Calculated properties

DFT-PBEsol gives GaPO4 (C2221) a lowest zone-center optical phonon frequency (negative if imaginary) of 61.11 cm-1, a linear CTE α_avg (300 K) of 17.10 ×10⁻⁶ K⁻¹, a Grüneisen parameter at 300 K of 0.451, a C_p at 300 K of 98.64 J/(mol K) and a S_298.15 of 110.10 J/(mol K). As measured, GaPO4 (alpha-quartz type, P3121) has a heat capacity of 92.4 J/(mol K) (single crystal, 298 K). As measured, GaPO4 (high-cristobalite, F-43m) has a linear thermal expansion coefficient of 7.17 10⁻⁶/K (powder, above the low-high cristobalite transition, high-temperature XRD). As measured, GaPO4 (trigonal, P3121) has a standard entropy of 104 J/(mol K). DFT-r2SCAN gives HfRuIrAl (F-43m) a lowest zone-center optical phonon frequency (negative if imaginary) of 175.8 cm-1, a linear CTE α_avg (300 K) of 6.226 ×10⁻⁶ K⁻¹, a Grüneisen parameter at 300 K of 1.743, a C_p at 300 K of 92.92 J/(mol K) and a S_298.15 of 116.72 J/(mol K). DFT-PBEsol gives ScVB4 (P6/mmm) a lowest zone-center optical phonon frequency (negative if imaginary) of 277.9 cm-1, a linear CTE α_avg (300 K) of 5.215 ×10⁻⁶ K⁻¹, a linear thermal expansivity normal to the c-axis at 300 K of 3.887 ×10⁻⁶ K⁻¹, a linear thermal expansivity along c at 300 K of 7.870 ×10⁻⁶ K⁻¹, a Grüneisen parameter at 300 K of 1.302 and a C_p at 300 K of 91.32 J/(mol K). DFT-PBEsol predicts that orthorhombic MgP2 (Pna21, #33) has a lowest zone-center optical phonon frequency (negative if imaginary) of 61.98 cm-1, a mean clamped-ion dielectric constant of 7.844, a linear CTE α_avg (300 K) of 1.920 ×10⁻⁶ K⁻¹, a Grüneisen parameter at 300 K of 0.210, a C_p at 300 K of 64.08 J/(mol K) and a S_298.15 of 74.58 J/(mol K). DFT-r2SCAN predicts that orthorhombic GeSn2SiO8 (Cmm2, #35) has a lowest zone-center optical phonon frequency (negative if imaginary) of 146.7 cm-1, a linear CTE α_avg (300 K) of 4.432 ×10⁻⁶ K⁻¹, a Grüneisen parameter at 300 K of 1.105, a C_p at 300 K of 206.5 J/(mol K) and a S_298.15 of 170.2 J/(mol K). DFT-r2SCAN gives SnSi3 (P2/m) a lowest zone-center optical phonon frequency (negative if imaginary) of 54.77 cm-1, a linear CTE α_avg (300 K) of 4.277 ×10⁻⁶ K⁻¹, a Grüneisen parameter at 300 K of 0.652, a C_p at 300 K of 85.20 J/(mol K) and a S_298.15 of 97.20 J/(mol K). DFT-r2SCAN gives orthorhombic MgCd3Se2Te2 (Cmm2, #35) a lowest zone-center optical phonon frequency (negative if imaginary) of 37.42 cm-1, a linear CTE α_avg (300 K) of 4.970 ×10⁻⁶ K⁻¹, a Grüneisen parameter at 300 K of 0.529, a C_p at 300 K of 192.32 J/(mol K) and a S_298.15 of 344.08 J/(mol K). PET-OMAD-S (machine-learned potential) predicts that TiAl (Pnma) has a lowest zone-center optical phonon frequency (negative if imaginary) of 139.2 cm-1, a linear CTE α_avg (300 K) of 9.817 ×10⁻⁶ K⁻¹, a Grüneisen parameter at 300 K of 1.377, a C_p at 300 K of 44.78 J/(mol K) and a S_298.15 of 47.20 J/(mol K). In the lab, TiAl (δ) shows a standard entropy of 52.3 J/(mol K) (298 K). In the lab, TiAl (L1_0, P4/mmm) shows a linear thermal expansion coefficient of 11 10⁻⁶/K. In the lab, TiAl (P4/mmm) shows a heat capacity of 49.24 J/(mol K) (298 K). PET-OMAD-S (machine-learned potential) gives HgBiP (P3m1) a lowest zone-center optical phonon frequency (negative if imaginary) of 67.15 cm-1, a linear CTE α_avg (300 K) of 27.23 ×10⁻⁶ K⁻¹, a Grüneisen parameter at 300 K of 1.863, a C_p at 300 K of 75.90 J/(mol K) and a S_298.15 of 143.22 J/(mol K). DFT-PBEsol predicts that cubic Sc3AlO (Pm-3m, #221) has a lowest zone-center optical phonon frequency (negative if imaginary) of 230.5 cm-1, a linear CTE α_avg (300 K) of 10.05 ×10⁻⁶ K⁻¹, a Grüneisen parameter at 300 K of 1.491, a C_p at 300 K of 111.65 J/(mol K) and a S_298.15 of 118.70 J/(mol K). PET-OMAD-S (machine-learned potential) gives cubic VWNbRu (F-43m, #216) a lowest zone-center optical phonon frequency (negative if imaginary) of 166.4 cm-1, a linear CTE α_avg (300 K) of 6.514 ×10⁻⁶ K⁻¹, a Grüneisen parameter at 300 K of 1.778, a C_p at 300 K of 94.04 J/(mol K) and a S_298.15 of 120.28 J/(mol K). DFT-PBEsol predicts that orthorhombic HfSn2GeO8 (Cmm2, #35) has a lowest zone-center optical phonon frequency (negative if imaginary) of 94.54 cm-1, a mean clamped-ion dielectric constant of 4.586, a linear CTE α_avg (300 K) of 3.749 ×10⁻⁶ K⁻¹, a Grüneisen parameter at 300 K of 0.858, a C_p at 300 K of 225.5 J/(mol K) and a S_298.15 of 215.4 J/(mol K). PET-OMAD-S (machine-learned potential) gives tetragonal Sc2PSe (P4/mmm, #123) a lowest zone-center optical phonon frequency (negative if imaginary) of 112.7 cm-1, a linear CTE α_avg (300 K) of 11.69 ×10⁻⁶ K⁻¹, a linear thermal expansivity normal to the c-axis at 300 K of 11.80 ×10⁻⁶ K⁻¹, a linear thermal expansivity along c at 300 K of 11.47 ×10⁻⁶ K⁻¹, a Grüneisen parameter at 300 K of 1.528 and a C_p at 300 K of 92.52 J/(mol K). PET-OMAD-S (machine-learned potential) predicts that monoclinic Sc5YN6 (P2/m, #10) has a lowest zone-center optical phonon frequency (negative if imaginary) of 164.0 cm-1, a linear CTE α_avg (300 K) of 8.070 ×10⁻⁶ K⁻¹, a Grüneisen parameter at 300 K of 1.712, a C_p at 300 K of 233.5 J/(mol K) and a S_298.15 of 196.9 J/(mol K). DFT-PBEsol gives FeB-type lanthanum monosilicide (LaSi) (Pnma, #62) a lowest zone-center optical phonon frequency (negative if imaginary) of 79.33 cm-1, a linear CTE α_avg (300 K) of 8.552 ×10⁻⁶ K⁻¹, a Grüneisen parameter at 300 K of 1.178, a C_p at 300 K of 48.30 J/(mol K) and a S_298.15 of 68.66 J/(mol K). As measured, it has a linear thermal expansion coefficient of 8.3 10⁻⁶/K (293 to 793 K). DFT-PBEsol gives cubic LiCu2Si (Fm-3m, #225) (P = 15 GPa) a lowest zone-center optical phonon frequency (negative if imaginary) of 182.7 cm-1, a linear CTE α_avg (300 K) of 10.26 ×10⁻⁶ K⁻¹, a Grüneisen parameter at 300 K of 1.702, a C_p at 300 K of 84.68 J/(mol K) and a S_298.15 of 92.24 J/(mol K). DFT-PBEsol predicts that tetragonal BaAg2S2 (I4/mmm, #139) has a lowest zone-center optical phonon frequency (negative if imaginary) of 47.11 cm-1, a linear CTE α_avg (300 K) of 23.20 ×10⁻⁶ K⁻¹, a linear thermal expansivity normal to the c-axis at 300 K of 25.04 ×10⁻⁶ K⁻¹, a linear thermal expansivity along c at 300 K of 19.51 ×10⁻⁶ K⁻¹, a Grüneisen parameter at 300 K of 2.459 and a C_p at 300 K of 126.35 J/(mol K). DFT-r2SCAN gives cubic CoGaSn (F-43m, #216) a lowest zone-center optical phonon frequency (negative if imaginary) of 154.0 cm-1, a linear CTE α_avg (300 K) of 12.93 ×10⁻⁶ K⁻¹, a Grüneisen parameter at 300 K of 1.959, a C_p at 300 K of 74.40 J/(mol K) and a S_298.15 of 108.60 J/(mol K). DFT-r2SCAN gives 4H-SiC (P63mc) (at 2.5 GPa) a lowest zone-center optical phonon frequency (negative if imaginary) of 200.5 cm-1, a linear CTE α_avg (300 K) of 2.147 ×10⁻⁶ K⁻¹, a linear thermal expansivity normal to the c-axis at 300 K of 2.103 ×10⁻⁶ K⁻¹, a linear thermal expansivity along c at 300 K of 2.234 ×10⁻⁶ K⁻¹, a Grüneisen parameter at 300 K of 0.714 and a C_p at 300 K of 26.36 J/(mol K). In the lab, SiC (4H, P63mc) at ambient pressure shows a linear thermal expansion coefficient of 4 10⁻⁶/K, a linear thermal expansion coefficient of 4.2 10⁻⁶/K (in the basal plane), a linear thermal expansion coefficient of 4.13 10⁻⁶/K (along c) and a heat capacity of 28 J/(mol K). In the lab, SiC (phase not stated) at ambient pressure shows a Grüneisen parameter of 0.76 (300 K). DFT-PBEsol gives hexagonal MgSrCu2 (P63/mmc, #194) a lowest zone-center optical phonon frequency (negative if imaginary) of 40.32 cm-1, a linear CTE α_avg (300 K) of 18.88 ×10⁻⁶ K⁻¹, a Grüneisen parameter at 300 K of 1.289, a C_p at 300 K of 98.72 J/(mol K) and a S_298.15 of 160.08 J/(mol K). DFT-PBEsol gives cubic IrPdSi (F-43m, #216) a lowest zone-center optical phonon frequency (negative if imaginary) of 210.6 cm-1, a linear CTE α_avg (300 K) of 6.804 ×10⁻⁶ K⁻¹, a Grüneisen parameter at 300 K of 1.865, a C_p at 300 K of 68.52 J/(mol K) and a S_298.15 of 85.02 J/(mol K). PET-OMAD-S (machine-learned potential) predicts that tetragonal TaRhNi2 (P4/mmm, #123) has a lowest zone-center optical phonon frequency (negative if imaginary) of 127.1 cm-1, a linear CTE α_avg (300 K) of 9.976 ×10⁻⁶ K⁻¹, a Grüneisen parameter at 300 K of 2.245, a C_p at 300 K of 95.72 J/(mol K) and a S_298.15 of 125.12 J/(mol K). PET-OMAD-S (machine-learned potential) gives tetragonal barium aluminum tantalate (Ba2AlTaO6) (P4/mmm, #123) a lowest zone-center optical phonon frequency (negative if imaginary) of 104.6 cm-1, a linear CTE α_avg (300 K) of 10.74 ×10⁻⁶ K⁻¹, a Grüneisen parameter at 300 K of 1.989, a C_p at 300 K of 206.1 J/(mol K) and a S_298.15 of 216.5 J/(mol K). DFT-PBEsol predicts that half-Heusler TiRhBi has a lowest zone-center optical phonon frequency (negative if imaginary) of 180.3 cm-1, a mean clamped-ion dielectric constant of 21.80, a linear CTE α_avg (300 K) of 8.164 ×10⁻⁶ K⁻¹, a Grüneisen parameter at 300 K of 1.732, a C_p at 300 K of 71.55 J/(mol K) and a S_298.15 of 103.17 J/(mol K). PET-OMAD-S (machine-learned potential) gives tetragonal Cu2HgSiSe4 (I-42m, #121) a lowest zone-center optical phonon frequency (negative if imaginary) of 33.74 cm-1, a linear CTE α_avg (300 K) of 6.833 ×10⁻⁶ K⁻¹, a Grüneisen parameter at 300 K of 0.773, a C_p at 300 K of 188.16 J/(mol K) and a S_298.15 of 310.16 J/(mol K). DFT-PBEsol predicts that orthorhombic GeSi3O8 (Cmmm, #65) has a lowest zone-center optical phonon frequency (negative if imaginary) of 200.4 cm-1, a linear CTE α_avg (300 K) of 4.497 ×10⁻⁶ K⁻¹, a Grüneisen parameter at 300 K of 1.218, a C_p at 300 K of 179.8 J/(mol K) and a S_298.15 of 114.50 J/(mol K). DFT-r2SCAN gives orthorhombic Ga2Al3P5 (Imm2, #44) a lowest zone-center optical phonon frequency (negative if imaginary) of 95.41 cm-1, a linear CTE α_avg (300 K) of 3.688 ×10⁻⁶ K⁻¹, a Grüneisen parameter at 300 K of 0.584, a C_p at 300 K of 209.7 J/(mol K) and a S_298.15 of 226.0 J/(mol K). DFT-PBEsol gives monoclinic AgInSe2O8 (C2/m, #12) a lowest zone-center optical phonon frequency (negative if imaginary) of 41.62 cm-1, a linear CTE α_avg (300 K) of 18.90 ×10⁻⁶ K⁻¹, a Grüneisen parameter at 300 K of 0.732, a C_p at 300 K of 233.0 J/(mol K) and a S_298.15 of 298.0 J/(mol K). DFT-PBEsol predicts that tetragonal magnesium gallium selenide (MgGa2Se4) (P-42m, #111) has a lowest zone-center optical phonon frequency (negative if imaginary) of 73.32 cm-1, a linear CTE α_avg (300 K) of 7.007 ×10⁻⁶ K⁻¹, a Grüneisen parameter at 300 K of 0.534, a C_p at 300 K of 164.29 J/(mol K) and a S_298.15 of 250.60 J/(mol K). PET-OMAD-S (machine-learned potential) predicts that tetragonal TiMoRu6 (P4/mmm, #123) has a lowest zone-center optical phonon frequency (negative if imaginary) of 127.5 cm-1, a linear CTE α_avg (300 K) of 8.630 ×10⁻⁶ K⁻¹, a Grüneisen parameter at 300 K of 2.479, a C_p at 300 K of 192.40 J/(mol K) and a S_298.15 of 258.40 J/(mol K). PET-OMAD-S (machine-learned potential) predicts that rhombohedral AuCoO2 (R-3m, #166) has a lowest zone-center optical phonon frequency (negative if imaginary) of 113.6 cm-1, a linear CTE α_avg (300 K) of 7.338 ×10⁻⁶ K⁻¹, a linear thermal expansivity normal to the c-axis at 300 K of 6.748 ×10⁻⁶ K⁻¹, a linear thermal expansivity along c at 300 K of 8.520 ×10⁻⁶ K⁻¹, a Grüneisen parameter at 300 K of 1.530 and a C_p at 300 K of 75.56 J/(mol K). PET-OMAD-S (machine-learned potential) predicts that NbRhIr2 (P4/mmm) has a lowest zone-center optical phonon frequency (negative if imaginary) of 133.3 cm-1, a linear CTE α_avg (300 K) of 6.345 ×10⁻⁶ K⁻¹, a Grüneisen parameter at 300 K of 1.937, a C_p at 300 K of 95.96 J/(mol K) and a S_298.15 of 132.60 J/(mol K).